DFT results

formula; space group; case; functional; remark; result
orthorhombic intermetallic Sc2ZrRh3; Cmmm; -; DFT-r2SCAN; -; "plasma frequency ωp 5.04 eV; rms Fermi velocity ⟨v_F²⟩^(1/2) 4.91 ×10⁵ m/s; ρλ 10.4 ×10⁻¹⁶ Ω m²; lowest plasma frequency ωp 4.47 eV; maximum plasma frequency 5.55 eV; ρλ product along the best axis 8.93 ×10⁻¹⁶ Ω m²"
monoclinic BFe2O4; Pc; -; r2SCAN+U; -; "ΔE_hull 0.0 meV/atom; density 4.46 g/cm3"
hexagonal intermetallic Zr6CoGa2; P-62m; (10-10) surface; DFT-r2SCAN; -; E_surf 1.76 J m⁻²
tetragonal lutetium silver fluoride LuAg5F8; I-4; -; DFT-r2SCAN; -; "EFG tensor eigenvalue Vzz for Lu -2.58 ×10²¹ V/m²; lutetium electric field gradient (EFG) asymmetry parameter 0.00; absolute value of eQV_zz/h at the lutetium nucleus 218 MHz; highest pure quadrupole resonance frequency of lutetium 46.7 MHz"
cubic intermetallic LaCuSn; F-43m; -; PET-OMAD-S (machine-learned potential); -; bulk modulus K 71 GPa
rhombohedral scandium tungsten nitride ScWN3; R3c; -; DFT-r2SCAN; -; "highest linear electro-optical (Pockels) coefficient 14.0 pm/V; maximum n³r 442 pm/V; maximum n³r/ε with ε along the applied field 16.2 pm/V"
tetragonal gallium aluminum arsenide Ga6AlAs7; I-4m2; -; GW (G₀W₀@r2SCAN); -; calculated band gap 1.62 eV
rutile germanium dioxide; -; gallium substitutional on germanium (Ga_Ge); r2SCAN with HSE06 band edges; further charges may be stable; "ZPL of the conduction-band-to-defect transition (initial charge state 0) 3.08 eV; lattice reorganization energy λ (e⁻ capture, initial q = 0) 1.02 eV; mean phonon energy of the q → q − 1 electron-capture transition with q = 0 64 meV; lower bound on the Huang–Rhys factor S for electron capture in charge state 0 16.0; classical electron capture barrier ΔEb (initial charge 0) 1.03 eV; luminescence peak if a centre of charge 0 captures an electron radiatively 2.05 eV"